[r²SCAN shifted to the HSE06 gap] AsO2 [C2/c]: refractive index n along [010] at λ = 589 nm = 2.16, n (λ = 589 nm, E at 33° to a) = 2.23, refractive index (589 nm, 19° from c) = 2.35
[DFT (r2SCAN)] tetragonal In₃RhY₄ [P4/mmm]: wavelength of the dip in reflectivity = 570 nm, reflectance at the local minimum of the reflection spectrum = 49 %
[DFT (r2SCAN)] monoclinic lanthanum diphosphide (LaP₂) [Cc]: max. longitudinal piezo coefficient e = 0.20 C/m², longitudinal piezoelectric d constant maximised over direction = 2.4 pC/N, largest shear piezoelectric modulus d = 4.9 pC/N, absolute value of the hydrostatic piezoelectric charge coefficient = 0.5 pC/N, highest longitudinal piezoelectric coefficient g = 11.8 mV m/N, max. thickness-mode k² = 0.2 %
[DFT (r2SCAN)] hexagonal BrCs₃Mo₂O₇ [P6₃/mmc]: Mo-site Vzz = -0.36 ×10²¹ V/m², quadrupole asymmetry parameter for molybdenum = 0.00, Mo quadrupolar coupling magnitude = 0.192 MHz, Mo NQR frequency ν_NQR (highest line) = 0.058 MHz, Br-site Vzz = -1.35 ×10²¹ V/m², quadrupole asymmetry parameter for bromine = 0.00